Calculated properties

| Compound | Space group | Theory | Formation energy with spin-orbit coupling [eV/atom] | States at Fermi level with spin-orbit coupling [per eV per atom] |
|---|---|---|---|---|
| Cm2SiI2 | P-3m1 | r2SCAN+rVV10 | -1.155 | 0.13 |